{"formula": "Ruddlesden-Popper Ba₂ZrO₄", "sg": "I4/mmm", "xc": "r2SCAN", "volume of the unit cell [Å³]": 237.3, "number of atoms in the cell": 14}
{"formula": "trigonal Fe₉NbO₁₆", "sg": "P3m1", "xc": "r2SCAN+U", "volume of the unit cell (26 atoms) [Å³]": 286.5}
{"formula": "monoclinic Sn₃Bi₂Se₃Te₃", "sg": "C2/m", "xc": "PBEsol", "volume of the unit cell (22 atoms) [Å³]": 663.1}
{"formula": "PbHg2SeTe2", "sg": "Imm2", "xc": "LDA", "volume of the unit cell [Å³]": 429.8, "number of atoms in the cell": 12}
{"formula": "tetragonal TaNi₄Al₅", "sg": "P4/mmm", "xc": "r2SCAN", "volume of the unit cell (10 atoms) [Å³]": 126.7}
{"formula": "tetragonal Ta₃Pt₂", "sg": "I4/mmm", "xc": "TM", "volume of the unit cell (Z = 2) [Å³]": 167.6}
{"formula": "orthorhombic B₄PAsSb₂", "sg": "Amm2", "xc": "PET-OMAD-S (machine-learned potential)", "volume of the unit cell (16 atoms) [Å³]": 240.1}
{"formula": "tetragonal RbLiCl₂", "sg": "P4/nmm", "xc": "PET-OMat-S (machine-learned potential)", "volume of the unit cell [Å³]": 216.6, "number of atoms in the cell": 8}
{"formula": "tetragonal Li₂MgSiTe₄", "sg": "I4̄", "xc": "HSE06", "volume of the unit cell (Z = 2) [Å³]": 490.3}
{"formula": "Mg2Zn4S2Te3Se", "sg": "C2", "xc": "LDA", "volume of the unit cell [Å³]": 600.5, "number of formula units Z": 2}
{"formula": "rhombohedral Sr₂NiSi", "sg": "R3m", "xc": "r2SCAN+rVV10", "volume of the unit cell (hexagonal axes) [Å³]": 360.2, "number of atoms in the cell": 12, "volume per atom [Å³]": 30.02}
{"formula": "cubic MnNi₃Te₄", "sg": "P4̄3m", "xc": "MACE-MPA-0 (machine-learned potential)", "remark": "not the ground state", "volume of the unit cell (8 atoms) [Å³]": 184.4}
{"formula": "Ta4MoFe", "sg": "Cmmm", "xc": "r2SCAN", "volume of the unit cell [Å³]": 196.8, "number of formula units Z": 2, "volume per atom [Å³]": 16.40}
{"formula": "InPS4", "sg": "I-4", "xc": "r2SCAN", "volume of the unit cell [Å³]": 299.5, "number of atoms in the cell": 12, "volume per atom [Å³]": 24.95}
{"formula": "orthorhombic Mg₃Hf₂ZrIr₃Al₃", "sg": "Imm2", "xc": "PBEsol", "volume of the unit cell [Å³]": 388.7, "number of formula units Z": 2}
{"formula": "MgAl2O4", "sg": "P21/m", "xc": "r2SCAN", "volume of the unit cell [Å³]": 132.3, "number of atoms in the cell": 14}
{"formula": "tetragonal AgZn₂AlTe₄", "sg": "I4̄2m", "xc": "optPBE-vdW", "volume of the unit cell [Å³]": 494.0, "number of atoms in the cell": 16, "volume per atom [Å³]": 30.88}
{"formula": "rhombohedral MgHgZn₃Se₅", "sg": "R3m", "xc": "LDA", "volume of the unit cell (hexagonal axes) [Å³]": 713.7, "number of formula units Z": 3, "volume per atom [Å³]": 23.79}
{"formula": "rhombohedral Hf₂AlC", "sg": "R3̄m", "xc": "OFR2", "volume of the unit cell (hexagonal axes) [Å³]": 195.6, "number of formula units Z": 3}
{"formula": "orthorhombic MoGaAl", "sg": "Cmcm", "xc": "HSE06", "volume of the unit cell (Z = 4) [Å³]": 180.2, "volume per atom [Å³]": 15.02}
{"formula": "tetragonal BeGa₂O₄", "sg": "I4̄2d", "xc": "r2SCAN", "volume of the unit cell (Z = 4) [Å³]": 281.1}
{"formula": "monoclinic RbKSe₆", "sg": "C2/m", "xc": "HSE06", "volume of the unit cell [Å³]": 553.3, "number of formula units Z": 2, "volume per atom [Å³]": 34.58}
{"formula": "monoclinic FeVO(PO₄)", "sg": "C2/c", "xc": "r2SCAN+U", "volume of the unit cell [Å³]": 358.4, "number of atoms in the cell": 32, "volume per atom [Å³]": 11.20}
{"formula": "orthorhombic Hf₂RePt", "sg": "Cmmm", "xc": "PBEsol", "volume of the unit cell [Å³]": 138.9, "number of atoms in the cell": 8}
{"formula": "orthorhombic KRhSnO₄", "sg": "Imma", "xc": "r2SCAN", "volume of the unit cell (28 atoms) [Å³]": 391.7}
{"formula": "orthorhombic CH₄N₂Se", "sg": "Pmc2₁", "xc": "rVV10", "volume of the unit cell (32 atoms) [Å³]": 376.8}
{"formula": "tetragonal NiCu₄", "sg": "P4₂/m", "xc": "EAM (force field)", "volume of the unit cell [Å³]": 234.7, "number of formula units Z": 4, "volume per atom [Å³]": 11.74}
{"formula": "Cd2SrS3", "sg": "Immm", "xc": "HSE06", "volume of the unit cell (12 atoms) [Å³]": 271.4}
{"formula": "tetragonal LaPtSn₂Si", "sg": "I4mm", "xc": "PBEsol", "volume of the unit cell (10 atoms) [Å³]": 224.3, "volume per atom [Å³]": 22.43}
{"formula": "Au5In", "sg": "P-6m2", "xc": "PET-MAD-S 1.6 (machine-learned potential)", "volume of the unit cell (6 atoms) [Å³]": 111.6}
{"formula": "orthorhombic chromium(III) vanadate (CrVO₄)", "sg": "Pnc2", "xc": "r2SCAN+U", "volume of the unit cell (12 atoms) [Å³]": 117.2}
{"formula": "trigonal LaCuZnAs₂", "sg": "P3m1", "xc": "r2SCAN+rVV10", "volume of the unit cell [Å³]": 104.4, "number of formula units Z": 1}